DFT results

Na₂TaBiO₆ [R3], (101̄0) plane strained biaxially by +0.8% | r2SCAN | lattice constant c: 13.93 Å | density: 7.058 g/cm³ | mean distance to the nearest neighbour: 2.061 Å | shortest distance from Na to its first shell of neighbours: 2.327 Å | longest distance from Na to its first shell of neighbours: 2.354 Å | strain normal to the (10-10) plane: -0.553 %